DFT results

GdMgAu (P-62m) | r2SCAN | density 9.07 g/cm^3 | formation energy ΔEcp relative to the most competing phases -50 meV atom⁻¹ | cohesive energy per atom 3.74 eV atom⁻¹ | DOS at the Fermi level 0.71 per eV per atom
AlB2Co2 (Cmmm) | r2SCAN | density 6.25 g/cm^3 | formation energy ΔEcp relative to the most competing phases 69 meV atom⁻¹ | cohesive energy per atom 5.35 eV atom⁻¹ | DOS at the Fermi level 0.36 per eV per atom
CaNF (C2/m) | r2SCAN | density 3.05 g/cm^3 | formation energy ΔEcp relative to the most competing phases 31 meV atom⁻¹ | cohesive energy per atom 5.00 eV atom⁻¹
As3PSi2Zn2 (C2) | r²SCAN+rVV10 | density 4.46 g/cm^3 | formation energy ΔEcp relative to the most competing phases 3 meV atom⁻¹ | cohesive energy per atom 3.51 eV atom⁻¹
amorphous W64Ta24Cu12 | r2SCAN (remark: a learned potential made the glass) | density 17.1 g/cm^3
MnS4Zn3 (P3m1) | r²SCAN+U | density 3.89 g/cm^3 | formation energy ΔEcp relative to the most competing phases 11 meV atom⁻¹
AlCo2GaMn2Pt2 (Pmn21), m/n superlattice, m = 2, n = 2 | PBEsol | density 11.46 g/cm^3 | avg. NN distance rNN 2.552 angstrom | a 4.181 angstrom | unit-cell parameter b 8.369 angstrom | c-axis lattice parameter 5.921 angstrom | average distance between Al and its 8 nearest neighbours 2.558 angstrom
Cu4S20Sc10Tl5 (Cmcm) | r²SCAN+rVV10 | density 4.93 g/cm^3 | formation energy ΔEcp relative to the most competing phases 29 meV atom⁻¹ | cohesive energy per atom 4.94 eV atom⁻¹ | DOS at the Fermi level 0.14 per eV per atom
BiGa2Sr2 (Cmmm) | r2SCAN | density 5.907 g/cm^3 | avg. NN distance rNN 2.967 angstrom | a 4.311 angstrom | unit-cell parameter b 14.92 angstrom | c-axis lattice parameter 4.578 angstrom | average nearest-neighbor distance at the 9-coordinate Ga site 3.160 angstrom
beta-HgS (F-43m), biaxially strained by -0.75% in the (001) plane | r2SCAN | density 7.405 g/cm^3 | avg. NN distance rNN 2.569 angstrom | min. Hg–1NN distance 2.569 angstrom | maximum first-shell bond length around mercury 2.569 angstrom | strain along the (001) plane normal 1.169 % [experiment: unstrained HgS (cubic, black, F-43m): density 7.73 g/cm³ (293 K)]
amorphous 11.7Al2O3·11.2SiO2·77.1TeO2 | r²SCAN+rVV10 (remark: a learned potential made the glass) | density 4.83 g/cm^3
Au3Tl3P2 (R-3m) | r²SCAN+rVV10 | density 10.67 g/cm^3 | formation energy ΔEcp relative to the most competing phases 100 meV atom⁻¹ | cohesive energy per atom 3.22 eV atom⁻¹ | DOS at the Fermi level 0.08 per eV per atom
AgInPdPt (I4/mmm) | r2SCAN | density 12.97 g/cm^3 | avg. NN distance rNN 2.786 angstrom | a 4.329 angstrom | c-axis lattice parameter 14.32 angstrom | average nearest-neighbor distance at the 12-coordinate In site 2.872 angstrom
LaSc3Si3 (Immm) | r2SCAN | density 3.95 g/cm^3 | formation energy ΔEcp relative to the most competing phases 175 meV atom⁻¹ | cohesive energy per atom 4.95 eV atom⁻¹ | DOS at the Fermi level 0.61 per eV per atom
CuNaO2 (C2/m) | r²SCAN+U | density 4.34 g/cm^3 | formation energy ΔEcp relative to the most competing phases -62 meV atom⁻¹
amorphous Hf0.71Al0.29O1.59N0.177 | r²SCAN+rVV10 (remark: a learned potential made the glass) | density 8.33 g/cm^3
amorphous 61.3Al2O3·24.2HfO2·14.5SiO2 | r²SCAN+rVV10 (remark: a learned potential made the glass) | density 4.30 g/cm^3
FeO6RhS (P21/c) | r²SCAN+U+rVV10 | density 5.03 g/cm^3 | formation energy ΔEcp relative to the most competing phases 76 meV atom⁻¹
BrFSn (Pnma) | r2SCAN | density 4.42 g/cm^3 | cohesive energy per atom 3.44 eV atom⁻¹
F6MgNa2Zn (R3) | r2SCAN | density 3.507 g/cm^3 | avg. NN distance rNN 2.035 angstrom | a 5.349 angstrom | c-axis lattice parameter 28.61 angstrom | average nearest-neighbor distance at the 6-coordinate Zn site 2.058 angstrom
As7Li2Te12 (C2/m) | r2SCAN | density 5.90 g/cm^3 | cohesive energy per atom 2.52 eV atom⁻¹ | DOS at the Fermi level 0.31 per eV per atom
amorphous 66.3SiO2·30.1CaO·3.6La2O3 | r²SCAN+rVV10 (remark: a learned potential made the glass) | density 2.949 g/cm^3 | elastic modulus 72.841 GPa | average cation coordination number 4.824 | bond length (mean) 1.996 angstrom | energy of formation -3.168 eV atom⁻¹
SSe3Sr4 (Pm-3m) | r²SCAN+rVV10 | density 4.34 g/cm^3 | formation energy ΔEcp relative to the most competing phases 10 meV atom⁻¹ | cohesive energy per atom 4.77 eV atom⁻¹
Ca3B2N4 (R-3m) | r2SCAN | density 2.52 g/cm^3 | formation energy ΔEcp relative to the most competing phases 9 meV atom⁻¹ | cohesive energy per atom 5.55 eV atom⁻¹ [experiment: Ca3B2N4 (β, cubic, Im-3m): density 2.511 g/cm³ (calculated from X-ray cell)]